DFT results

ScTiN2 (R-3m) was studied in r²SCAN, where its vibrational entropy (50 K) equals 0.8 J/(mol K), its vibrational entropy (100 K) equals 7.6 J/(mol K), its vibrational entropy (200 K) equals 32.4 J/(mol K), its vibrational entropy (298 K) equals 58.0 J/(mol K), its vibrational entropy (600 K) equals 116.8 J/(mol K) and its vibrational entropy (1000 K) equals 165.2 J/(mol K).